Within r²SCAN, Ca8Au3Si12 [Amm2, No. 38] is found to have a conventional cell volume (46 atoms) of 1001 Å³.

Within GGA-PBE, H4PF [P63mc] is found to have a volume of the unit cell (Z = 2) of 194.9 Å³ and a volume per atom of 16.24 Å³.